Calculated properties

Task: estimate the r2SCAN result for YAg3Ga in Pmmn.
Answer: ratio of absorption cross-section to particle volume for a small sphere suspended in water at wavelengths of 400 to 700 nm 19 μm²/μm³ and ratio of absorption cross-section to particle volume for a small sphere suspended in water at wavelengths of 700 to 1350 nm 6.6 μm²/μm³

Task: estimate the r2SCAN result for Co6ScGe4Si2 in P6/mmm, hexagonal.
Answer: ratio of absorption cross-section to particle volume for a small sphere suspended in water at wavelengths of 400 to 700 nm 12 μm²/μm³ and ratio of absorption cross-section to particle volume for a small sphere suspended in water at wavelengths of 700 to 1350 nm 5.7 μm²/μm³

Q: What does r2SCAN give for CdCu2Ca5 in I4/mcm, tetragonal?
A: The ratio of absorption cross-section to particle volume for a small sphere suspended in water at wavelengths of 400 to 700 nm is 51 μm²/μm³ and the ratio of absorption cross-section to particle volume for a small sphere suspended in water at wavelengths of 700 to 1350 nm is 4.7 μm²/μm³.

Q: What does r2SCAN give for BiZnZr6 in Pm-3, cubic?
A: The ratio of absorption cross-section to particle volume for a small sphere suspended in water at wavelengths of 400 to 700 nm is 18 μm²/μm³ and the ratio of absorption cross-section to particle volume for a small sphere suspended in water at wavelengths of 700 to 1350 nm is 4.2 μm²/μm³.

Q: What does r2SCAN give for CuPtSr2 in Amm2, orthorhombic?
A: The ratio of absorption cross-section to particle volume for a small sphere suspended in water at wavelengths of 400 to 700 nm is 23 μm²/μm³ and the ratio of absorption cross-section to particle volume for a small sphere suspended in water at wavelengths of 700 to 1350 nm is 9.1 μm²/μm³.

Q: What does r2SCAN+rVV10 give for HgH in Fddd, orthorhombic?
A: The ratio of absorption cross-section to particle volume for a small sphere suspended in water at wavelengths of 400 to 700 nm is 11 μm²/μm³ and the ratio of absorption cross-section to particle volume for a small sphere suspended in water at wavelengths of 700 to 1350 nm is 2.0 μm²/μm³.

Q: What does r2SCAN give for SnInPd2Sr in P21/m, monoclinic?
A: The ratio of absorption cross-section to particle volume for a small sphere suspended in water at wavelengths of 400 to 700 nm is 36 μm²/μm³ and the ratio of absorption cross-section to particle volume for a small sphere suspended in water at wavelengths of 700 to 1350 nm is 4.5 μm²/μm³.

Task: estimate the r2SCAN result for CaMnCoC2 in I-4m2.
Answer: ratio of absorption cross-section to particle volume for a small sphere suspended in water at wavelengths of 400 to 700 nm 19 μm²/μm³ and ratio of absorption cross-section to particle volume for a small sphere suspended in water at wavelengths of 700 to 1350 nm 7.9 μm²/μm³